r²SCAN predicts that K2Sn2Ge2O7 [P-3m1] has a unit cell volume of 221.1 Å³ and a number of atoms in the cell of 13.
r2SCAN+rVV10 predicts that NaTl-type LiIn has a unit cell volume (16 atoms) of 313.6 Å³ and a volume per atom of 19.60 Å³.